Simulation summary

Within r²SCAN + spin-orbit coupling, W2MoSe4S2 in P3m1, no. 156 is found to have a SOC-corrected r2SCAN band gap of 0.61 eV.
Within DFT-r2SCAN, Y2Pd3PtAl4 in P-4m2, no. 115 is found to have a shear modulus μ of 22.6 GPa, an elastic modulus of 63.8 GPa, a Poisson ratio (ν) of 0.41, a ρ_calc of 7.24 g/cc, a bulk modulus of 117 GPa and a universal anisotropy index A^U of 1.7.
Pd14PtBi in Amm2, no. 38 was studied in DFT-r2SCAN, where its Vzz(Bi) equals 7.02 ×10²¹ V/m², its absolute value of the nuclear quadrupole coupling constant of bismuth equals 71.6 MHz and its highest nuclear quadrupole resonance frequency of bismuth equals 11.9 MHz.
Within r²SCAN+U, Ba2LaCu2CoO7 in Pmmm, no. 47 is found to have an energy above hull (E_hull) of 18 meV/atom and a ρ_calc of 6.52 g/cc.
NaV2Cl6 in C2/m, no. 12 was studied in r²SCAN+U, where its absolute value of the nuclear quadrupole coupling constant of vanadium equals 4.32 MHz and its highest nuclear quadrupole resonance frequency of vanadium equals 0.845 MHz.
Within PET-OMAD-S (machine-learned potential), Mg2Pt4Zn2B in I4/mmm, no. 139 (remark: without LO-TO splitting) is found to have a highest-frequency Γ mode without LO–TO splitting of 674 cm^-1.
An Al atom occupying a Ge lattice site (AlGe) in Na8GeAs4 in Fd-3m, no. 227 (under the most favorable growth conditions for the defect) was studied in r²SCAN with HSE06 band edges (remark: further charges may be stable), where its formation energy ΔEf with the Fermi level at the center of the bandgap equals 0.15 eV.
C12H16N6O20Zn in P-1, no. 2 was studied in r²SCAN+rVV10, where its mean Zn Bader volume equals 8.8 Å3, its mean C Bader volume equals 8.7 Å3, its mean O Bader volume equals 15.6 Å3, its mean N Bader volume equals 6.9 Å3 and its mean H Bader volume equals 2.7 Å3.
Within DFT-r2SCAN, Mn2AlCr3Se8 in R-3m, no. 166 is found to have a thermal-conductivity-weighted median phonon mean free path at 300 K from r2SCAN BTE calculations of 102.1 nm and a 4ph scattering rate Γ_4ph normalised by the total rate for heat-carrying modes at 300 K (BTE with r2SCAN force constants) of 4.7 %.
Ti2Ni2Al in P4/mbm, no. 127 was studied in DFT-r2SCAN, where its E_form equals -0.53 eV/atom.
Within DFT-r2SCAN, Ni2Ga3 in P-3m1, no. 164 is found to have a pressure shift rate of the highest-frequency vibrational mode of 3.6 cm-1/GPa, a Grüneisen constant of the highest-frequency vibration of 1.90, a lowest mode Grüneisen parameter γi, excluding modes below 50 cm-1 of 1.2 and a bulk modulus of 143 GPa.
La4AgAu3 in Pm, no. 6 was studied in DFT-r2SCAN, where its average Bader charge of La equals 1.42 e, its average Bader charge of Ag equals -1.09 e and its average Bader charge of Au equals -1.53 e.
Mg3Ru2PdSn3 in P-62m, no. 189 was studied in DFT-r2SCAN, where its N(EF) including spin-orbit coupling equals 0.43 per eV per atom.
Within DFT-HSE06, Li2HgSiS3Se in Cc is found to have a ρ_calc of 3.981 g/cc, a mean NN distance of 2.271 angstrom, an a-axis lattice constant of 10.71 angstrom, a unit-cell parameter b of 8.060 angstrom, a unit cell dimension c of 8.075 angstrom and a conventional unit-cell parameter β of 90.76 degrees.
Within DFT-r2SCAN, Pt3GeSi2 in P21/m is found to have a volume-normalized absorption cross section of a small nanosphere in water (400–700 nm) of 13 μm²/μm³ and a volume-normalized absorption cross section of a small nanosphere in water (700–1350 nm) of 5.8 μm²/μm³.
NpSn2Cl8 in C2/m, no. 12 was studied in r²SCAN+rVV10, where its electron band mass equals 12.00 m_0.